Calculations on Ta2NiRu5B2 (space group P4/mbm, #127) with DFT (r2SCAN) yield a net magnetic moment of 0.0 μB per atom.
With DFT (r2SCAN), we obtain for D019 MoRh3 (space group P63/mmc, #194) a net magnetic moment of 0.0 μB per atom.
With hybrid DFT (HSE06), we obtain for ReCo2Si (space group Fm-3m, #225) (cell parameters taken from MnCo2Si) a net magnetic moment of 1.2 μB per atom.
With DFT (r2SCAN), we obtain for Hf2ZrPbB5 (space group P-6m2) a net magnetic moment of 0.0 μB per atom.
Calculations on MgMn4O8 (space group C2/m) with r2SCAN+U yield a net magnetic moment of 0.0 μB per atom.
Calculations on W2Fe3Pt4 (space group C2/m) with DFT (r2SCAN) yield a net magnetic moment of 0.8 μB per atom.
Calculations on Be8SnSi8Sb15 (space group C2, #5) with DFT (PBEsol) yield a net magnetic moment of 0.0 μB per atom.
With DFT (r2SCAN), we obtain for TiCrSi (space group Pnma, #62) a net magnetic moment of 0.0 μB per atom.
Calculations on MnInF6 (space group P-1, #2) with r2SCAN+U yield a net magnetic moment of 0.5 μB per atom.
With r2SCAN+rVV10, we obtain for ordered AuSbTe0.5Se0.5 (space group P-1, #2) a net magnetic moment of 0.0 μB per atom.
Calculations on RbReCl6 (space group C2/c, #15) with r2SCAN+rVV10 yield a net magnetic moment of 0.2 μB per atom.
With DFT (r2SCAN), we obtain for ScZrPd2 (space group P4/mmm, #123) a net magnetic moment of 0.0 μB per atom.
With hybrid DFT (HSE06), we obtain for MnNiSn (110) (space group F-43m, #216) (film 8.2 angstroms in thickness) a net magnetic moment of 1.5 μB per atom.
Calculations on Y5RuSi2 (space group Pbam, #55) with DFT (r2SCAN) yield a net magnetic moment of 0.0 μB per atom.
Calculations on Zr4CoRh (space group P4/mmm, #123) (1/1 superlattice) with SOGGA yield a net magnetic moment of 0.1 μB per atom.
With DFT (r2SCAN), we obtain for Cu3Au-type PtNi3 (-1% isotropic strain within the (110) plane) a net magnetic moment of 0.7 μB per atom. In the lab, unstrained PtNi3 (Cu3Au type (L1_2), ordered, Pm-3m) shows a saturation moment per atom of 0.38 μB (annealed, ordered; extrapolated to 0 K).